Calculated properties

With r²SCAN+rVV10, we obtain for LaCuOTe (P4/nmm) an E_coh of 5.54 eV per atom.